Compound & Space group & System & Method & Result \\
\hline
NiPd2Au & P4/mmm & u: 4.7, double counting: fixed, kelvin: 600 & PBEsol+DMFT at 600 K with U = 4.7 eV and a fixed double counting, paramagnetic & DMFT gap in the paramagnetic phase 0.0 eV; DMFT mass enhancement 1.70; coefficient of the T-linear electronic heat capacity per formula unit in DMFT 34.0 mJ/(mol K²); largest dynamically screened local magnetic moment along a single axis in the paramagnetic phase (DMFT) 0.60 μ_B; largest DMFT instantaneous on-site magnetic moment (z component) 1.10 μ_B \\
FeNb4Te4 & P4/mcc & double counting: fixed, bands: pbesol, kelvin: 600 & PBEsol+DMFT at 600 K with a fixed double counting, paramagnetic & DMFT gap in the paramagnetic phase 0.0 eV; DMFT mass enhancement 1.50; coefficient of the T-linear electronic heat capacity per formula unit in DMFT 32.7 mJ/(mol K²); largest dynamically screened local magnetic moment along a single axis in the paramagnetic phase (DMFT) 0.70 μ_B; largest DMFT instantaneous on-site magnetic moment (z component) 1.91 μ_B \\
Heusler Co$_{2}$ZrSn & Fm$\bar{3}$m & double counting: fixed, bands: r2scan, kelvin: 600 & r2SCAN+DMFT at 600 K with a fixed double counting, paramagnetic & DMFT gap in the paramagnetic phase 0.0 eV; largest dynamically screened local magnetic moment along a single axis in the paramagnetic phase (DMFT) 0.53 μ_B; largest DMFT instantaneous on-site magnetic moment (z component) 1.42 μ_B \\
Li$_{2}$Fe$_{3}$Si$_{3}$ & P4/nmm & double counting: fixed, bands: r2scan, kelvin: 600 & r2SCAN+DMFT at 600 K with a fixed double counting, paramagnetic & DMFT gap in the paramagnetic phase 0.0 eV; largest dynamically screened local magnetic moment along a single axis in the paramagnetic phase (DMFT) 1.01 μ_B; largest DMFT instantaneous on-site magnetic moment (z component) 1.92 μ_B \\